Simulation summary

PtNi (R-3m)
functional: MEAM (force field)
cell volume (hexagonal axes, 6 atoms): 79.17 Å³
volume per atom: 13.19 Å³

Ru3IrO8 (P2/m, No. 10)
functional: PBE
cell volume: 128.7 Å³
number of atoms in the cell: 12